Crystal  Space group  Functional  Remark  Drude plasma energy (in the basal plane) [eV]
dihafnium nitride (Hf2N)  R-3m  DFT-r2SCAN  doubtful  4.564